orthorhombic AuCaMg$_2$ in Cmcm was studied in r²SCAN, where its Drude plasma energy equals 4.7 eV, its ⟨v_F²⟩^(1/2) equals 0.66 ×10⁶ m/s, its spin-summed density of states at the Fermi energy equals 0.46 per eV per atom, its λ$_{ep}$ equals 0.25, its λ$_{tr}$ equals 0.25 and its λ$_{tr}$-weighted median phonon energy equals 16 meV.

Within r²SCAN, orthorhombic CoSi$_2$Y in Cmcm is found to have a Drude plasma energy of 4.7 eV, a ⟨v_F²⟩^(1/2) of 0.57 ×10⁶ m/s, a ħω_ln of 19 meV, a λ-weighted rms phonon frequency √⟨ω²⟩ of 25 meV, a λ⟨ω²⟩ of 290 meV² and a phonon energy at which the cumulative electron-phonon coupling λ(ω) reaches half its total of 18 meV.

L21 AlCu$_2$Hf was studied in r²SCAN, where its Drude plasma energy equals 5.8 eV, its ⟨v_F²⟩^(1/2) equals 0.82 ×10⁶ m/s, its ħω_ln equals 12 meV, its λ-weighted rms phonon frequency √⟨ω²⟩ equals 17 meV, its λ⟨ω²⟩ equals 93 meV² and its phonon energy at which the cumulative electron-phonon coupling λ(ω) reaches half its total equals 10 meV.

tulameenite (CuFePt$_2$) was studied in PBEsol, where its plasma frequency per spin channel equals 1.9 eV, its single-spin density of states at the Fermi energy equals 0.22 per eV per atom, its λ$_{ep}$ in each spin channel equals 0.11 and its electron–phonon transport coupling constant λ$_{tr}$ for carriers of either spin equals 0.14.

tetragonal CMoTa in P4/nmm was studied in r²SCAN, where its Drude plasma energy equals 6.0 eV, its ⟨v_F²⟩^(1/2) equals 0.54 ×10⁶ m/s, its spin-summed density of states at the Fermi energy equals 0.61 per eV per atom, its λ$_{ep}$ equals 1.17, its λ$_{tr}$ equals 1.26 and its λ$_{tr}$-weighted median phonon energy equals 16 meV.